Computed values

With PBEsol+DMFT, we obtain for CaRuC (space group P4/nmm) a γ<sub>el</sub> of 3.294 mJ/(mol K²). With DFT-PBEsol, we obtain for CaCuN (space group P42/mmc) a lowest optical-branch frequency at the BZ center (negative for an imaginary mode) of 76.51 cm-1, an orientation-averaged linear thermal expansion coefficient α<sub>L</sub>(300 K) of 7.919 10⁻⁶/K, an α<sub>⊥c</sub>(300 K) of 1.456 10⁻⁶/K, a c-axis coefficient of thermal expansion (CTE) at room temperature of 20.84 10⁻⁶/K, an overall Grueneisen parameter (T = 300 K) of 0.984 and a molar heat capacity at constant pressure and 300 K of 63.93 J/(mol K).